orthorhombic ZnIrRhSc (Pmmm) by DFT-r2SCAN → mean Bader charge (Sc) 1.59 e, mean Bader charge (Rh) -0.80 e, mean Bader charge (Ir) -1.18 e, mean Bader charge (Zn) 0.39 e
SrCuF4 (I4/mcm) by DFT-r2SCAN → bulk modulus 74 GPa
orthorhombic Al2Ni5 (Cccm) by DFT-r2SCAN → resistivity times mean free path along worst axis 22.9 ×10⁻¹⁶ Ω m²
Hf4C3N (P4/mmm), (110) surface, 9.2 Å film by DFT-PBEsol → work function 3.52 eV
triclinic YAsS4 (P-1), T = 300 K by r2SCAN+rVV10 → median speed (heat carriers along the worst direction) 1.1 km/s, median lifetime (heat carriers along the worst direction) 22 ps
tetragonal Sn2Pd4La (001) surface (P4_2/mnm), 6.3-Å-thick slab by DFT-PBEsol → surface energy 1.38 J/m2
orthorhombic MnRb2S2 (Ibam) by r2SCAN+rVV10 → electron mass (along a) 0.39 m_e, electron mass (along c) 0.43 m_e, electron mass (along b) 0.44 m_e
La3Pd (Cmcm) by DFT-r2SCAN → field gradient Vzz (Pd) 9.98 ×10²¹ V/m², field gradient's asymmetry (Pd) 0.46, quadrupole coupling size (Pd) 159 MHz, highest NQR line (Pd) 46.0 MHz
Zr2Mo3Co (P63/mmc) by DFT-r2SCAN → density 8.52 g/cm³, energy above competing phases 76 meV/atom, cohesive energy 5.59 eV/atom, states at Fermi level 0.81 per eV per atom
orthorhombic IrRh2W (Amm2) by DFT-r2SCAN → plasma frequency 4.38 eV, rms Fermi velocity 3.83 ×10⁵ m/s, resistivity times mean free path 10.8 ×10⁻¹⁶ Ω m², lowest plasma frequency 4.15 eV, highest plasma frequency 4.66 eV, resistivity times mean free path along best axis 9.15 ×10⁻¹⁶ Ω m²
orthorhombic GaNiSc (Pnma) by DFT-r2SCAN → width of hyperbolic range 0.00 eV, mean interband ε2 from 800 to 2500 nm 33
rhombohedral Mg3YCs2F12 (R-3m) by DFT-r2SCAN → field gradient Vzz (Cs) -0.77 ×10²¹ V/m², field gradient's asymmetry (Cs) 0.00, quadrupole coupling size (Cs) 0.064 MHz, highest NQR line (Cs) 0.014 MHz, field gradient Vzz (Y) 5.65 ×10²¹ V/m², field gradient's asymmetry (Y) 0.00
Ca4SbAsI2 (P2/m) by r2SCAN with spin–orbit coupling → valence spin splitting 0.00 meV, valence spin splitting coefficient α 0.00 eV Å, conduction spin splitting 0.00 meV, conduction spin splitting coefficient α 0.00 eV Å
Mg2Hg2ZnSe5 (I-4m2) by DFT-PBEsol → formation energy -0.68 eV/atom
tetragonal In2AgAsS2 (I-4m2), under an applied pressure of 1 GPa by PBEsol+D3 → lowest optical phonon at the zone centre (negative if imaginary) 33.22 cm⁻¹
trigonal ZnAgLaAs2 (P3m1) by HSE06 with spin–orbit coupling → undoped conductivity over relaxation time (a, 600 K) 0.0061 ×10¹⁸ per Ω m s, undoped conductivity over relaxation time (a, 900 K) 0.12 ×10¹⁸ per Ω m s, undoped conductivity over relaxation time (c, 600 K) 0.0043 ×10¹⁸ per Ω m s, undoped conductivity over relaxation time (c, 900 K) 0.087 ×10¹⁸ per Ω m s
rhombohedral W4N8H7 (R3m) by r2SCAN, for the best-conducting or the mean polarisation → photon energy at which transitions between bands give an ε2 of 1 for the best-conducting or the mean polarisation 0.77 eV
tetragonal TiCdLiNaO4 (I-4), ε_biax = +3% in the (001) plane, all other strains zero by DFT-PBEsol → lowest optical phonon at the zone centre (negative if imaginary) 133.3 cm⁻¹, mean electronic relative permittivity 3.579, long-wavelength refractive index (mean over directions) 1.892, birefringence (extraordinary less ordinary index) 0.055
Hg3ZnSe3Te (Pmm2) by DFT-PBEsol (remark: without LO-TO splitting) → highest zone-center phonon frequency 191 cm-1
triclinic C34H44 (P-1) by r2SCAN+rVV10 → electron density of states mass 5.3 m_e, effective density of conduction states at 300 K 3.1e+20 per cm³, distance to the next conduction band 1.39 eV, hole mass 18 m_e, hole density of states mass 7.4 m_e, effective density of valence states at 300 K 5.1e+20 per cm³
trigonal AuMgLaP2 (P3m1), mobile holes (h⁺) by HSE06 with spin–orbit coupling → Seebeck coefficient at 300 K (doping 1e+18 per cm³) 426 μV/K, Seebeck coefficient at 300 K (doping 1e+19 per cm³) 240 μV/K, Seebeck coefficient at 300 K (doping 1e+20 per cm³) 90 μV/K, Seebeck coefficient at 300 K (doping 1e+21 per cm³) 23 μV/K
monoclinic Be2Zn3Te5 (C2) by DFT-HSE06 → volume 26.1 Å³/atom
α-PbO2-type SnO2 by DFT-r2SCAN → strongest infrared line 519 cm-1, strongest infrared line's intensity 446 km/mol, total infrared intensity 2280 km/mol, highest polar longitudinal frequency 735 cm-1
rhombohedral Sn2In2BaLi2 (R-3m) by DFT-r2SCAN → field gradient's asymmetry (In) 0.00, quadrupole coupling size (In) 10.3 MHz, highest NQR line (In) 1.72 MHz, field gradient Vzz (Sn) -11.2 ×10²¹ V/m², field gradient's asymmetry (Sn) 0.00
NASICON-type RbSn2P3O12, Al replacing Sn, on the 6c site with fractional coordinates (0, 0, 0.15) by r2SCAN with HSE06 band edges (remark: further charges may be stable) → zero phonon line (electron capture at charge 0) 3.69 eV, relaxation energy (electron capture at charge 0) 1.56 eV, mean phonon energy (electron capture at charge 0) 84 meV, lower bound on the Huang Rhys factor (electron capture at charge 0) 18.5, classical barrier to nonradiative capture (electron capture at charge 0) 0.72 eV, emission peak if radiative (electron capture at charge 0) 2.12 eV
Sr2RhCu3 (Fmmm) by DFT-r2SCAN → absorption of a small sphere in water (400 to 700 nm) 17 μm²/μm³, absorption of a small sphere in water (700 to 1350 nm) 7.2 μm²/μm³
L21 AlNbFe2 (100) surface, top layer 2 Fe, then NbAl and, on the other side, top layer NbAl, then 2 Fe by DFT-r2SCAN → mean surface energy 3.56 J/m², mean tensile surface stress averaged over directions 3.8 N/m
hexagonal Sn2CoLa6 (P-62m), +0.75% equibiaxial strain in (0001) by r2SCAN+rVV10 → density of states within about 0.2 eV of the Fermi level 1.240 states/eV per atom, energy relative to the unstrained cell 0.844 meV/atom, mean in-plane stress, positive in tension 0.609 GPa
orthorhombic AlAgSr (Pmma) by DFT-r2SCAN → formation energy -0.30 eV/atom
K2Mo2O5(C2O4)2·2H2O (P21/c) by r2SCAN+U+rVV10 → gap slope with pressure 16.7 meV/GPa, calculated gap slope with log volume -0.39 eV, calculated least direct gap slope with log volume -0.46 eV, hydrostatic bulk modulus 23.7 GPa
SrNiSn3 (I4mm) by DFT-r2SCAN → elongation of the equilibrium shape 1.17, flatness of the equilibrium shape 1, share of the equilibrium shape on its main form of face 47 %, mean surface energy of the equilibrium shape 0.67 J/m², formation energy of a 5 nm particle -0.308 eV per atom, sphericity of the equilibrium shape 0.94
cubic NbTi3N4 (Pm-3m), Nb 3d5/2 XPS peak by DFT-HSE06 → binding energy from the Fermi level 203.18 eV